Simulation summary

HSE06 gives CmHAt2 [P63/mmc] a computed direct gap E_g^dir of 3.35 eV and a computed band-gap energy (incl. SOC) of 2.52 eV.

r²SCAN predicts that BaCu(CO3)2 [P-1, #2] has a C44 of 12.8 GPa, a C55 of 29.7 GPa, a C66 of 28.5 GPa, a C14 of 12.4 GPa, a C15 of -2.7 GPa and a C16 of -14.9 GPa.

HSE06+BSE gives Ca6MoW3O18 [R3, #146] an electron–hole binding energy of the lowest direct excitonic state of 1.941 eV, a lowest bright exciton energy of 3.685 eV and a n at 589 nm including e–h interaction of 2.003.

r²SCAN with HSE06 band edges predicts that the point defect O_Te in RuAsTe [P21/c, #14] (defect formation energy minimized over growth conditions) (remark: further charges may be stable) has an energy of formation for net charge +2 with the electron chemical potential at the VBM of 1.94 eV, an energy of formation for net charge +1 with the electron chemical potential at the VBM of 2.14 eV, an energy of formation for net charge 0 with the electron chemical potential at the VBM of 2.31 eV and an energy of formation for net charge -1 with the electron chemical potential at the VBM of 3.66 eV.

RPA@r²SCAN predicts that 1T-TaS2 [P-3m1, #164] has a relative total energy (Fmm2 phase taken as zero) of 24.01 meV per atom.

r²SCAN gives MoRhB4 [Pmma] a mean atomic volume of 9 A^3/atom.

PBEsol gives In3PAs2 [Pm, #6] (Pm chemical order, 44% hetero-pairs) a Hill shear modulus of 26.99 GPa, a polycrystalline Young's modulus (Hill) of 70.15 GPa, a Poisson's ratio from the Hill-averaged bulk and shear moduli of 0.300, an empirical Vickers hardness estimate of 4.076 GPa, a longitudinal sound velocity v_l (polycrystalline) of 4.205 km s⁻¹ and a speed of sound (shear waves, polycrystal) of 2.249 km s⁻¹.

r²SCAN gives Sc3Zn3N [Fd-3m, #227] a C11 of 235 GPa, a C12 of 50.5 GPa and a C44 of 79.5 GPa.